Simulation summary

| compound | space group | theory | result |
|---|---|---|---|
| C6H8MnO4S2 | P21212 | r²SCAN+rVV10 | m*e (∥ layers) 23 m_e; electron DOS mass mde 8.9 m_e; effective density of states in the conduction band at room temperature 6.6e+20 per cm³; separation between the lowest conduction band and the next one of the same spin 0.05 eV; mh* 16 m_e; in-plane mh* 17 m_e |
| Ni2(TeO3)Cl2 | P2_1/m | r²SCAN+U+rVV10 | m*e (∥ layers) 6.9 m_e; electron DOS mass mde 3.8 m_e; effective density of states in the conduction band at room temperature 1.9e+20 per cm³; separation between the lowest conduction band and the next one of the same spin 0.01 eV; mh* 2.2 m_e; in-plane mh* 2.1 m_e |
| KH3Se2O6 | Pbcn | r²SCAN+rVV10 | m*e (∥ layers) 1.5 m_e; electron DOS mass mde 1.4 m_e; effective density of states in the conduction band at room temperature 4e+19 per cm³; gap to the next-higher conduction band 0.10 eV; mh* 6.6 m_e; in-plane mh* 5.6 m_e |
| struvite-type TlMgPO4·6H2O | - | r²SCAN+rVV10 | m*e (∥ layers) 0.92 m_e; electron DOS mass mde 1.1 m_e; effective density of states in the conduction band at room temperature 2.8e+19 per cm³; gap to the next-higher conduction band 0.60 eV; mh* 13 m_e; in-plane mh* 9.5 m_e |
| CdSnBr4 | C2/m | r²SCAN+rVV10 | m*e (∥ layers) 0.45 m_e; electron DOS mass mde 0.73 m_e; effective density of states in the conduction band at room temperature 1.6e+19 per cm³; gap to the next-higher conduction band 0.34 eV; mh* 0.90 m_e; in-plane mh* 0.80 m_e |
| V3OF11 | Pc | r²SCAN+U+rVV10 | m*e (∥ layers) 3.7 m_e; electron DOS mass mde 7.3 m_e; effective density of states in the conduction band at room temperature 4.9e+20 per cm³; separation between the lowest conduction band and the next one of the same spin 0.01 eV; mh* 11 m_e; in-plane mh* 7.4 m_e |
| HgHI | C2 | r²SCAN+rVV10 | m*e (∥ layers) 0.58 m_e; electron DOS mass mde 1.5 m_e; effective density of states in the conduction band at room temperature 4.7e+19 per cm³; gap to the next-higher conduction band 1.31 eV; mh* 4.9 m_e; in-plane mh* 4.2 m_e |
| C8H10KNO6S | P-1 | r²SCAN+rVV10 | m*e (∥ layers) 3.6 m_e; electron DOS mass mde 6.0 m_e; effective density of states in the conduction band at room temperature 3.7e+20 per cm³; gap to the next-higher conduction band 0.07 eV; mh* 27 m_e; in-plane mh* 19 m_e |
| C6H4CdN4S2 | P2_1/m | r²SCAN+rVV10 | m*e (∥ layers) 6.6 m_e; electron DOS mass mde 7.3 m_e; effective density of states in the conduction band at room temperature 5e+20 per cm³; gap to the next-higher conduction band 0.00 eV; mh* 2.3 m_e; in-plane mh* 1.8 m_e |
| AuN2Te | P-1 | r²SCAN+rVV10 | m*e (∥ layers) 0.51 m_e; electron DOS mass mde 2.9 m_e; effective density of states in the conduction band at room temperature 1.2e+20 per cm³; gap to the next-higher conduction band 1.82 eV; mh* 1.7 m_e; in-plane mh* 1.1 m_e |
| MnTi2S6 | C2/m | r²SCAN+rVV10 | m*e (∥ layers) 0.59 m_e; electron DOS mass mde 2.5 m_e; effective density of states in the conduction band at room temperature 9.7e+19 per cm³; separation between the lowest conduction band and the next one of the same spin 0.11 eV; mh* 0.30 m_e; in-plane mh* 0.20 m_e |
| Sc2Br3Cl | C2/m | r²SCAN+rVV10 | m*e (∥ layers) 1.6 m_e; electron DOS mass mde 5.8 m_e; effective density of states in the conduction band at room temperature 3.5e+20 per cm³; separation between the lowest conduction band and the next one of the same spin 0.03 eV; energy of the opposite-spin conduction band minimum above the CBM 0.02 eV; mh* 4.2 m_e |